First-principles data

Sr6Sc2Al4O15 (C2) by r2SCAN -> Raman shift of the strongest line 685 1/cm, percent of the area under the Raman spectrum due to the strongest band 8, Raman scattering efficiency of the most intense mode 8.6 ×10⁻⁹ per cm per sr, total Raman scattering efficiency S 110 ×10⁻⁹ per cm per sr, isotropic average of the electronic dielectric tensor 3.38
Y3Ru2Zn (P4/mmm), (110) surface, 9.6 Å film by r2SCAN (remark: doubtful) -> electronic DOS in a window of about ±0.2 eV centered on the Fermi energy 0.751 states/eV per atom
Au$_{4}$Ca$_{11}$In$_{9}$ (Cmmm, #65) by r2SCAN -> number of 5d electrons per gold atom in filled states 9.8, band center ε_5d − E$_{F}$ of occupied Au states -4.81 eV, number of 5s electrons per indium atom in filled states 1.5, band center ε_5s − E$_{F}$ of occupied In states -5.26 eV, number of 5p electrons per indium atom in filled states 2.8, band center ε_5p − E$_{F}$ of occupied In states -1.70 eV
CaCuO$_{2}$ (P2$_{1}$/m, #11) by HSE06 -> largest sphere-integrated Cu moment magnitude 0.67 μB; vs measured: CaCuO2 (P4/mmm): ordered moment = 0.51 μB (for Cu)